First-principles data

SrCaN (C2/m)
functional: vdW-DF-cx
sliding energy barrier: 1.56 meV/Å^2
sliding barrier ΔE_slide (larger value if there are two inequivalent gaps): 1.56 meV/Å^2

AgGaP₂S₆ (No. 163)
functional: r2SCAN+rVV10
sliding energy barrier: 1.28 meV/Å^2

Ca₂HfN₂ (No. 166)
functional: r2SCAN+rVV10
sliding energy barrier: 2.08 meV/Å^2
sliding barrier ΔE_slide (larger value if there are two inequivalent gaps): 2.08 meV/Å^2

Nb₅Se₂ (No. 139)
functional: r2SCAN+D4
sliding energy barrier: 6.36 meV/Å^2
sliding barrier ΔE_slide (larger value if there are two inequivalent gaps): 6.36 meV/Å^2